First-principles data

evGW@r2SCAN predicts that W₃S₂Se₂Te₂ (P3m1, trigonal) (external pressure of 1.5 GPa) (remark: doubtful: the step to a band edge, which was taken from another method's bands, may not hold here) has a computed minimum direct energy gap of 2.125 eV. r2SCAN predicts that CaWN₃ (C2/m, monoclinic) has a N–N nearest-neighbor distance of 1.43 Å, a shortest W–N bond length of 1.77 Å and a shortest Ca–N bond length of 2.44 Å. r2SCAN gives Ta₃Rh₄In (Pmma, orthorhombic) a DOS at the Fermi level of 0.63 per eV per atom. r2SCAN+rVV10 with HSE06 band edges gives P4̄m2 InGaAs₂ (112) [zincblende (110)]/P4̄3m Cu₃TaSe₄ (110) a VBM of the film relative to the substrate of 0.471 eV and a CBM of the film relative to the substrate of -1.36 eV. r2SCAN gives YScGe2O7 (C2) a number of electrons in occupied 4d states per Y atom of 1.1, an yttrium 4d band centre (filled states only, valence band top at zero) of -2.38 eV, a number of electrons in occupied 3d states per Sc atom of 1.1, a scandium 3d band centre (filled states only, valence band top at zero) of -2.35 eV, a number of electrons in occupied 4s states per Ge atom of 0.5 and a germanium 4s band centre (filled states only, valence band top at zero) of -6.70 eV. r2SCAN+rVV10 gives DyAgTe₂ (P4̄2₁m, tetragonal) (300 K) a κ_L along a in a single 100 nm grain of 0.91 W/m·K, a b-axis lattice thermal conductivity of a single 100 nm grain of 0.91 W/m·K and a lattice contribution to the thermal conductivity along c within one grain of size 100 nm of 0.70 W/m·K. RPBE gives the (0001) surface of Sc2NbAlB8 (P6/mmm) an adsorption energy of CO calculated with the RPBE functional of -1.10 eV. LDA gives BeCuSn₂As₄ (I4̄2m, tetragonal) a DOS within ~0.2 eV of E_F of 0.481 states/eV per atom. r2SCAN shifted to the HSE06 gap gives CaCuF₆ (C2/m, monoclinic) a long-wavelength index of refraction of 2.02, an ion-clamped dielectric constant of 4.06, an index of refraction at 589 nm of 2.32, an optical birefringence (λ → ∞) of 0.289, an optical anisotropy Δn (589 nm) of 0.426 and a direct absorption onset at α = 1 μm⁻¹ of 2.00 eV. r2SCAN predicts that Mo₂RuSi (Immm, orthorhombic) has an absorptive part of the interband relative permittivity at 3 eV of 27 and an absorptive part of the interband relative permittivity at 5 eV of 15. r2SCAN gives V₆Cr₂Al (C2/m, monoclinic) a ρλ product along the least favorable axis of 29.0 ×10⁻¹⁶ Ω m². HSE06 with spin–orbit coupling gives p-type conduction in AgMg₂GaTe₄ (I4̄2m, tetragonal) a S (600 K, doping 1e+18 cm⁻³) of 592 μV/K, a S (600 K, doping 1e+19 cm⁻³) of 396 μV/K, a S (600 K, doping 1e+20 cm⁻³) of 213 μV/K and a S (600 K, doping 1e+21 cm⁻³) of 76 μV/K. r2SCAN predicts that La₂RuRh₃ (P6₃/mmc, hexagonal) has a lanthanum 5d density of states at the Fermi energy per eV per lanthanum atom of 0.25, a lanthanum 4f density of states at the Fermi energy per eV per lanthanum atom of 0.045, a ruthenium 4d density of states at the Fermi energy per eV per ruthenium atom of 0.85 and a rhodium 4d density of states at the Fermi energy per eV per rhodium atom of 0.37. r2SCAN+rVV10 predicts that the Mössbauer signal from 189Os nuclei in CuOs₂F₁₂ (P1̄, triclinic) has an Os isomer shift relative to a ¹⁸⁹Ir source of 0.24 mm/s. r2SCAN+U predicts that cubic Cr₃B₇O₁₃Cl (remark: without LO-TO splitting) has a highest phonon wavenumber at q = 0 (without LO–TO splitting) of 1249 cm-1. r2SCAN predicts that Y₃Mg₂TiS₈ (R3̄m, rhombohedral) (300 K) has a κ_lat (a axis) of 7.1 W/m·K, a lattice thermal conductivity along the b axis of 7.1 W/m·K and a phonon thermal conductivity parallel to c of 7.0 W/m·K.